Compound & Space group & Case & Theory & Remark & Result \\
\hline
C$_{12}$H$_{15}$N$_5$O$_8$ & No. 2 & - & r2SCAN+rVV10 & - & formation energy -0.5 eV/atom \\
Sr$_2$GeSe$_4$ & No. 40 & - & r2SCAN and r2SCAN+rVV10 & - & refractive indices for light polarised (along a) 2.349; refractive indices for light polarised (along b) 2.313; refractive indices for light polarised (along c) 2.393 \\
ordered MgSe$_{0.5}$S$_{0.5}$ & No. 160 & - & diffusion Monte Carlo on cohesion (with LDA's fixed nodes, against r2SCAN) & - & correction by diffusion Monte Carlo to the cohesive energy -0.04 eV per atom \\
Ga$_3$Au$_4$CuY$_2$ & No. 115 & - & r²SCAN & - & field gradient Vzz (Y) 2.55 ×10²¹ V/m²; field gradient's asymmetry (Y) 0.22; field gradient Vzz (Cu) 0.34 ×10²¹ V/m²; field gradient's asymmetry (Cu) 0.00; quadrupole coupling size (Cu) 1.82 MHz; highest NQR line (Cu) 0.911 MHz \\
Na2MgPdH6 & P4/mmm & - & r²SCAN & - & absorption of a small sphere in water (400 to 700 nm) 46 μm²/μm³; absorption of a small sphere in water (700 to 1350 nm) 4.7 μm²/μm³ \\
Au$_5$Pt$_5$Ca$_2$ & No. 47 & - & r²SCAN & - & unscreened plasma energy of free electrons 4.36 eV; least unscreened plasma energy over polarisations 3.66 eV; plasmonic quality −ε1/ε2 at 633 nm 0.30; sunlight absorbed by an opaque piece 40 %; daylight through a 10 nm film 25 %; width of hyperbolic range 0.00 eV \\
Pt$_9$Sc$_5$Si$_7$ & No. 174 & - & r²SCAN & - & nearest neighbours (Pt–Si) 2.34 Å; nearest neighbours (Sc–Si) 2.78 Å \\
monoclinic TaLaO$_4$ & - & - & GGA-PBEsol & - & shortest distance from Ta to another atom 1.919 Å \\
Ni$_3$Rh & No. 194 & (0001) face, 8.2 Å thick film & PBEsol+DMFT & - & largest lasting moment of a d shell in the paramagnet 0.471 μB; largest instantaneous moment of a d shell 1.239 μB; mass enhancement of the quasiparticles 2.161 \\
ErSF & P4/nmm & (100) surface, ending in ErSF over ErSF & r²SCAN & 4f levels left out & tensile surface stress averaged over directions 0.9 N/m \\
Ga$_2$Tb & No. 191 & - & r²SCAN & metallic, and in good metals electrons carry most of the heat & bulk over shear modulus 1.30; longitudinal sound speed 4.61 km/s; transverse sound speed 2.84 km/s; mean sound speed 3.14 km/s; Debye temperature 339 K; minimum lattice thermal conductivity 0.76 W/(m K) \\
MgBeSe$_2$ & No. 122 & - & LDA & - & formation energy -1.0 eV/atom \\
Mg$_7$Cu$_{17}$O$_{24}$ & No. 25 & - & r²SCAN & - & formation energy -1.4 eV/atom \\
IrRhFe$_2$ & No. 123 & - & r²SCAN & - & resistivity times mean free path along worst axis 45.7 ×10⁻¹⁶ Ω m² \\
PdN$_2$O$_6$ & No. 14 & - & r2SCAN+rVV10 & - & energy above hull 0.0 meV/atom; cohesive energy 3.81 eV/atom; density 3.63 g/cm³ \\
ZnCd$_2$Se$_3$ & No. 156 & - & MACE-MPA-0 (machine-learned potential) & - & volume 28 Å³/atom \\